Simulation summary

## CaMg6Sr5 (space group No. 71)
r²SCAN results
modulus of elasticity in shear: 12.9 GPa
modulus of elasticity in tension: 32.2 GPa
transverse contraction ratio: 0.25
ρ_calc: 2.40 g cm⁻³
bulk modulus: 21.4 GPa
universal elastic anisotropy (A_U): 2.4